Simulation summary

compound & space group & case & method & remark & result \\
\hline
hexagonal BeO (11-20)/tetragonal MgF2 (100) & - & - & r2SCAN+rVV10 & - & work of separation 1.14 J/m²; shortest distance across 1.62 Å; interface dipole -0.531 eV \\
TmMn2Ge2 & I4/mmm & - & DFT-r2SCAN & - & elastic constant (C11) 151 GPa; elastic constant (C12) 54.6 GPa; elastic constant (C13) 52.4 GPa; elastic constant (C33) 163 GPa; elastic constant (C44) 45.4 GPa; elastic constant (C66) 47.0 GPa \\
Ba3Ga3NbSi2O14 & P321 & - & DFT-r2SCAN & - & electron Frohlich coupling 4.41; electron polaron binding 268 meV; hole Frohlich coupling 8.64; mean longitudinal polar phonon 57 meV \\
UCrB4 & Pbam & - & DFT-r2SCAN & metallic, and in good metals electrons carry most of the heat & bulk over shear modulus 1.05; longitudinal sound speed 7.34 km/s; transverse sound speed 4.76 km/s; mean sound speed 5.22 km/s; Debye temperature 726 K; minimum lattice thermal conductivity 2.0 W/(m K) \\
CaMoO4 & P21/c & - & DFT-PBEsol & - & lowest optical phonon at the zone centre (negative if imaginary) 12.41 cm⁻¹ \\
CdBeTe2(101) & I-42d & terminated by a half layer of Te, with Cd beneath & r2SCAN+rVV10 & - & surface energy 0.56 J/m² \\
La3NiSi3 & Imm2 & - & DFT-r2SCAN & - & mean Bader basin volume (La) 24.3 Å³; mean Bader basin volume (Ni) 17.8 Å³; mean Bader basin volume (Si) 24.8 Å³ \\
TaIr/Ge (001) stack & - & - & DFT-r2SCAN & - & interface energy 1.35 J/m² \\
Ca4SnS5 & I4 & p-type transport & HSE06+SOC & - & Seebeck coefficient at 600 K (doping 1e+18 per cm³) 651 μV/K; Seebeck coefficient at 600 K (doping 1e+19 per cm³) 452 μV/K; Seebeck coefficient at 600 K (doping 1e+20 per cm³) 253 μV/K; Seebeck coefficient at 600 K (doping 1e+21 per cm³) 44 μV/K \\
Hf6Co16Ge7 & Fm-3m & - & DFT-r2SCAN & - & volume 13.1 Å³ per atom \\
Ba5Fe4S11 & Pmn21 & - & r2SCAN+rVV10 and HSE06 & - & largest shear thickness coupling k2 0.7 %; largest clamped film e31f 0.15 C/m²; largest harvesting figure 0.19 GPa \\
SrPbAlTaO6 & F-43m & - & vdW-DF2 & - & formation energy -3.01 eV per atom \\
CeY2In3Te6 & C2/m & - & DFT-HSE06 & - & calculated band gap 0.33 eV \\
Ag2Cu3Zn & P4/mmm & - & DFT-PBEsol & - & density of states within about 0.2 eV of the Fermi level 0.293 states/eV per atom; shear modulus (Hill average) 35.25 GPa; Young's modulus (Hill average) 97.46 GPa; elastic constant C11 198.2 GPa; elastic constant C12 89.83 GPa; elastic constant C13 132.1 GPa \\
ScAu2 & I4/mmm & - & the RPA on the volume (on r2SCAN's orbitals) & - & volume by the RPA 18.06 Å³ per atom \\
C8H10 & P21/c & - & r2SCAN+SOC & - & valence spin splitting 0.00 meV; valence spin splitting coefficient α 0.00 eV Å; conduction spin splitting 0.00 meV; conduction spin splitting coefficient α 0.00 eV Å \\
AgCd2GaS4(001) & I-42m & terminated by a half layer of Cd, with 2 S beneath & DFT-r2SCAN & - & surface energy 0.57 J/m² \\
Ca2Au2Ag3 & C2/m & - & PET-MAD-S 1.6 (machine-learned potential) & without LO-TO splitting & highest zone-center phonon 184 cm⁻¹ \\
CsNiMnCl6 & C2 & - & DFT-HSE06 & - & calculated least direct gap 1.81 eV \\
ordered K0.5Na0.5InBr3 & R3 & - & r2SCAN+rVV10 shifted to the HSE06 gap & - & refractive index at long wavelengths 1.99; electronic permittivity 3.95; refractive index at 589 nm 2.23; birefringence at long wavelengths 0.026; birefringence at 589 nm 0.079; onset of direct absorption at 1 per μm 2.48 eV \\
Ba4TiAs4(100) & P-43n & terminated by 2 Ba, with 2 As (out of Ba4As2) and Ti beneath, from the bulk band edges & r2SCAN+rVV10 & - & surface electron affinity 1.25 eV \\
cubic CoAl2O4 (110)/tetragonal InGaSb2 (100) [zincblende (110)] & - & - & r2SCAN+rVV10 & - & work of separation 0.64 J/m²; shortest distance across 2.11 Å; interface dipole -0.44 eV \\
Mg6HfS8 & Fm-3m & at 600 K & DFT-r2SCAN & - & frequency below which heat is carried in 100 nm grains (50%) 105 cm-1; frequency below which heat is carried in 100 nm grains (90%) 253 cm-1 \\
Ga2B2AsBi3 & C2 & - & vdW-DF3-opt2 & - & density of states within about 0.4 eV of the Fermi level 0.073 states/eV per atom; energy of mixing from Ga4AsBi3 and B4AsBi3 in the I-42m structure 56.98 meV/atom \\
PtNb2Se6 & C2/m & - & r2SCAN+D3(BJ) & - & formation energy -0.74 eV per atom \\
inverse spinel MgGa2O4 & Imma & electron transport & HSE06+SOC & - & Seebeck coefficient at 900 K (doping 1e+18 per cm³) -478 μV/K; Seebeck coefficient at 900 K (doping 1e+19 per cm³) -283 μV/K; Seebeck coefficient at 900 K (doping 1e+20 per cm³) -114 μV/K \\
La2Ir4InAs3 & P-4m2 & Ge substituting for As (8-fold site), 1 in 12 & r2SCAN+SOC & - & density of states within about 0.4 eV of the Fermi level 0.478 states/eV per atom \\
geikielite (MgTiO3) & R-3 & -3.6% uniaxial strain along [1-100] & AM05 & - & energy relative to the unstrained cell 10.82 meV/atom; uniaxial stress, positive in tension -9.335 GPa \\
B2 TiRu & Pm-3m & -4.5% uniaxial strain along [111] & DFT-r2SCAN & - & lowest optical phonon at the zone centre (negative if imaginary) 223.7 cm⁻¹ \\
a-Ti56Ta18Si14Zr12 & - & - & DFT-r2SCAN & a learned potential made the glass; some cells are partly ordered; this method failed its lab check & total thermal conductivity at 300 K 4.71 W/(m K); electronic thermal conductivity at 300 K 4.16 W/(m K); vibrational thermal conductivity at 300 K 0.55 W/(m K) \\
NaPbBrF2 & P4mm & - & DFT-r2SCAN & - & distance to the next valence band 0.13 eV \\
WMo2S6 & P-6m2 & - & r2SCAN and r2SCAN+rVV10 & signs depend on the cell's orientation & Pockels coefficient (r22) 0.09 pm/V \\